Computed values

| formula | space group | method | intraband plasma frequency [eV] | Fermi-surface rms average of vF [×10⁵ m/s] | figure of merit ρ0λ [×10⁻¹⁶ Ω m²] | ωp,min [eV] | largest principal plasma frequency [eV] | product of bulk resistivity and mean free path (ρ0λ) along the optimal axis [×10⁻¹⁶ Ω m²] |
|---|---|---|---|---|---|---|---|---|
| La2Pt6GeB | I4mm, No. 107 | r²SCAN | 3.70 | 4.72 | 19.0 | 3.13 | 4.64 | 12.8 |
| Ca2Pd4Ge3Sb | P-4m2, No. 115 | r²SCAN | 4.77 | 6.46 | 14.6 | 2.59 | 5.54 | 10.8 |
| Th4GeTe4 | C2/m, No. 12 | r2SCAN+rVV10 | 2.25 | 3.84 | 40.5 | 1.16 | 3.00 | 25.7 |
| LaPt2Ga2 | I4/mmm, No. 139 | r²SCAN | 5.71 | 6.29 | 9.83 | 5.68 | 5.77 | 9.46 |
| Ca5Zn6 | Cmmm, No. 65 | r²SCAN | 4.39 | 4.81 | 13.7 | 3.12 | 5.29 | 9.37 |
| Pd2TeSe2 | P2_1/m, No. 11 | r²SCAN | 3.42 | 4.67 | 20.8 | 2.25 | 3.91 | 16.1 |
| Hf4PtGe | P4/mcc, No. 124 | r²SCAN | 2.94 | 2.82 | 18.6 | 2.09 | 4.16 | 11.0 |
| La2IrPd3As4 | P-4m2 | r²SCAN | 3.37 | 4.96 | 23.6 | 2.47 | 3.73 | 18.5 |
| HfZr3 | Pmm2 | r²SCAN | 3.88 | 4.43 | 15.5 | 3.84 | 3.90 | 13.7 |
| Rh3Sn | P63/mmc | r²SCAN | 3.90 | 3.24 | 12.2 | 3.25 | 4.95 | 7.41 |
| NbNi12Si3 | P4/mmm | r²SCAN | 2.12 | 2.95 | 32.7 | 1.12 | 2.48 | 23.9 |
| EuSn2Br6 | R-3m, No. 166 | r2SCAN+rVV10 | 0.46 | 1.36 | 523 | 0.09 | 0.56 | 357 |
| Y6NiRh | Pmc2_1, No. 26 | r²SCAN | 1.28 | 1.36 | 45.9 | 1.13 | 1.38 | 39.9 |
| Ti2Rh3Ir3 | Pmmm, No. 47 | r²SCAN | 5.85 | 5.17 | 8.13 | 5.13 | 6.38 | 7.01 |
| La2YGe2 | C2/m, No. 12 | r²SCAN | 1.10 | 1.85 | 82.4 | 0.68 | 1.46 | 46.3 |
| MgNiRh2C | P4/mmm, No. 123 | r²SCAN | 2.07 | 4.27 | 54.9 | 1.91 | 2.37 | 52.5 |
| MgZnAl14 | Amm2 | r²SCAN | 8.91 | 11.5 | 7.63 | 8.52 | 9.46 | 7.10 |
| Mg3Pd | P6_3/mmc, No. 194 | r²SCAN | 6.81 | 8.72 | 9.83 | 6.78 | 6.86 | 9.11 |
| BaAu4Ge3 | P4/mmm, No. 123 | r²SCAN | 4.91 | 6.97 | 15.1 | 4.09 | 5.28 | 13.0 |
| NiCu6Au | P4/mmm, No. 123 | r²SCAN | 6.07 | 7.99 | 11.1 | 5.98 | 6.11 | 11.0 |
| Ba8AgAu5 | I-4, No. 82 | r²SCAN | 2.07 | 2.49 | 31.0 | 2.06 | 2.08 | 31.0 |
| ScRu6Al5 | Immm, No. 71 | r²SCAN | 5.01 | 3.84 | 8.29 | 4.56 | 5.43 | 7.34 |
| Pt2AsTe | P-6m2 | r²SCAN | 6.34 | 7.05 | 9.45 | 6.03 | 6.92 | 8.00 |
| YMg5Ir | Cmcm, No. 63 | r²SCAN | 3.90 | 5.92 | 20.7 | 3.02 | 5.17 | 12.9 |